Calculated properties

| Formula | Space group | System | Method | Remark | Result |
|---|---|---|---|---|---|
| cesium sodium scandium chloride double perovskite | - | +2% biaxial strain in the (001) plane, other dimensions held | rSCAN | - | strain-induced change in total energy 2.099 meV/atom; average in-plane stress (tensile positive) 1.026 GPa |
| Li3N | Pm-3m | +1.5% uniaxial strain along [001] | LDA | - | strain-induced change in total energy 1.167 meV/atom; longitudinal stress in uniaxial tension (+) or compression (−) 1.703 GPa |
| Rb3Sm2YO6 | C2/m | - | r²SCAN | - | formation enthalpy -2.89 eV/atom |
| As<sub>6</sub>HfPu<sub>2</sub>Sr<sub>3</sub> | No. 12 | - | r2SCAN+rVV10 | - | mean Sr Bader volume 19.5 Å³; mean Pu Bader volume 21.1 Å³; mean Hf Bader volume 15.0 Å³; mean As Bader volume 34.0 Å³ |
| Bi<sub>4</sub>Cu<sub>3</sub>La<sub>3</sub> | No. 220 | - | r2SCAN+rVV10 | - | pressure coefficient of the band gap dE_g/dP 1.5 meV/GPa; calculated volume deformation potential of the band gap a<sub>V</sub> -0.11 eV; calculated hydrostatic deformation potential of the lowest direct gap (dE/d ln V) -0.63 eV; inverse volume compressibility 70.5 GPa |
| PdPt<sub>6</sub>W | No. 123 | - | r²SCAN | - | asymmetry parameter of the electric field gradient at W 0.00; electric field gradient V<sub>zz</sub> at Pd -1.00 ×10²¹ V/m²; asymmetry parameter of the electric field gradient at Pd 0.00; abs(C<sub>Q</sub>) for Pd 15.9 MHz; frequency of the uppermost Pd NQR line 4.77 MHz |
| Na2AgPdF6 | P1 | - | r²SCAN | - | depth of the other spin channel's band edge below the valence band maximum 0.62 eV; opposite-spin conduction band edge above the CBM 0.44 eV |
| Au6Zn7 | R-3m | - | r²SCAN | - | unscreened Drude plasma energy 5.81 eV; smallest principal value of unscreened ħω_p 5.35 eV; Q<sub>LSP</sub> (−ε′/ε″) at 633 nm 0.67; solar absorptance of an opaque sample 28 %; visible transmittance T<sub>vis</sub> at a film thickness of 10 nm 15 %; spectral width of the indefinite-permittivity range 0.00 eV |
| B<sub>4</sub>O<sub>11</sub>Sc<sub>2</sub>Sr<sub>2</sub> | No. 2 | - | r²SCAN | - | B/G ratio 2.16; longitudinal sound velocity 7.11 km/s; transverse elastic wave velocity v<sub>t</sub> 3.80 km/s; average sound velocity 4.25 km/s; T<sub>Debye</sub> 558 K; amorphous limit of the lattice thermal conductivity 1.6 W m⁻¹ K⁻¹ |
| Mn2CoO6 | C2/m | sheet, 1 layer | r2SCAN+D3(BJ) | not the ground state | maximum atom-resolved spin moment 2.688 μ_B |
| InPd<sub>4</sub>Sc<sub>5</sub> | No. 123 | - | r²SCAN | - | L* (CIELAB colour) 72; redness (a*) 2; CIE b* 19; CIE 1976 a,b chroma 20 |
| GaAlBr4 | Pnna | - | r2SCAN+rVV10 | - | abs(C<sub>Q</sub>) for Al 1.93 MHz; frequency of the uppermost Al NQR line 0.571 MHz |
| Br<sub>4</sub>InK<sub>3</sub> | No. 139 | - | r2SCAN+rVV10 | - | m<sub>h</sub>* (ab plane) 0.29 m0; hole effective mass along the c axis 36 m0 |
| Br<sub>6</sub>Rb<sub>2</sub>Se | No. 225 | - | r2SCAN+rVV10 | - | ΔE<sub>hull</sub> 0.0 meV/atom; energy of cohesion 2.53 eV/atom; calculated density 4.23 g/cc |
| P<sub>4</sub>VW | No. 8 | - | r²SCAN | - | formation enthalpy -0.53 eV/atom |
| CsO<sub>12</sub>Se<sub>2</sub>Ta<sub>3</sub> | No. 164 | (10-12) slab, terminated by O over O and Se | r²SCAN | - | surface formation energy 0.62 J m⁻² |
| Cl<sub>8</sub>Cs<sub>2</sub>Hg<sub>3</sub> | No. 12 | - | r2SCAN+rVV10 | - | ΔE<sub>hull</sub> 49 meV/atom; energy of cohesion 2.40 eV/atom; calculated density 4.36 g/cc; formation energy E<sub>f</sub> calculated with spin–orbit coupling (SOC) -1.301 eV/atom |
| Br<sub>12</sub>PY<sub>7</sub> | No. 148 | - | r2SCAN+rVV10 | - | formation enthalpy -1.96 eV/atom |
| Na3Cr2US6 | C2/m | - | r²SCAN | - | calculated E<sub>g</sub>^SOC 0.00 eV |
| ordered Mg<sub>0.125</sub>Cd<sub>0.875</sub>Te | No. 216 | vacancy on the cadmium sublattice (VCd), site multiplicity 4, Wyckoff letter b, coordinates 0.5, 0.5, 0.5 | r2SCAN+rVV10 with HSE06 band edges | further charges may be stable | spectral width of the emission at T = 300 K (e⁻ capture, initial q = -1) 0.30 eV |
| Br<sub>6</sub>PtSr | No. 148 | same cell size and shape as SrNiBr<sub>6</sub> | HSE | - | bulk elastic modulus 29 GPa |
| Sr2PdZn2 | C2/m | - | r²SCAN | - | volume-normalized absorption cross section of a small nanosphere in water (400–700 nm) 32 μm²/μm³; volume-normalized absorption cross section of a small nanosphere in water (700–1350 nm) 5.8 μm²/μm³ |
| Y10NiAl3 | P63/mmc | - | r²SCAN | - | mean Ni Bader volume 33.0 Å³; mean Al Bader volume 37.6 Å³ |
| Au<sub>3</sub>Ge<sub>4</sub>PdY<sub>2</sub> | No. 115 | - | r²SCAN | - | mean Y Bader volume 16.4 Å³; mean Pd Bader volume 18.9 Å³; mean Au Bader volume 24.2 Å³; mean Ge Bader volume 17.8 Å³ |
| LaO<sub>4</sub>P | No. 63 | 600 K | r²SCAN | - | κ<sub>lat</sub> (a axis) 3.4 W m⁻¹ K⁻¹; κ<sub>L</sub> along b 3.9 W m⁻¹ K⁻¹; LTC along the c-axis 3.6 W m⁻¹ K⁻¹ |
| SrZr(PO4)2 | P-1 | Cl on O's site, site 2i at 0.31 0.9 0.58 | HSE | - | (-1/+1) transition level above the valence band 4.41 eV; (-1/+1) transition level below the conduction band 1.69 eV |
| O<sub>6</sub>RuSbSc | No. 102 | 300 K | r²SCAN | - | cutoff frequency for 50% of the phonon heat transport in 100 nm grains 115 1/cm; cutoff frequency for 90% of the phonon heat transport in 100 nm grains 274 1/cm |
| PdRu<sub>2</sub>Ta | No. 123 | - | r²SCAN | - | average QTAIM charge of Ta 1.48 e; average QTAIM charge of Ru -0.42 e; average QTAIM charge of Pd -0.65 e |
| Ni<sub>5</sub>Pd<sub>4</sub> | No. 139 | - | r²SCAN | - | unscreened Drude plasma energy 6.30 eV; Q<sub>LSP</sub> (−ε′/ε″) at 633 nm 0.91; solar absorptance of an opaque sample 26 %; visible transmittance T<sub>vis</sub> at a film thickness of 10 nm 23 %; spectral width of the indefinite-permittivity range 0.00 eV; mean imaginary part of the interband dielectric function from 800 to 2500 nm 43 |
| O<sub>2</sub>Sc | No. 12 | -2.4% (001) biaxial strain | HSE | - | calculated band gap E<sub>g</sub> 5.10 eV |
| B<sub>4</sub>ReTa | No. 51 | - | r²SCAN | - | modulus of rigidity (G) 251 GPa; E 592 GPa |
| Ag<sub>5</sub>Sb | No. 189 | - | r²SCAN | - | electric field gradient V<sub>zz</sub> at Sb -7.66 ×10²¹ V/m²; asymmetry parameter of the electric field gradient at Sb 0.00; abs(C<sub>Q</sub>) for Sb 101 MHz; frequency of the uppermost Sb NQR line 30.2 MHz |